Simulation summary

1. cubic BaFeO3 (Pm-3m), +2.4% uniaxial strain along [111]: PBEsol+DMFT largest lasting magnetic moment of any d shell in the paramagnetic regime 3.832 μB, max. d-shell μ_inst 3.985 μB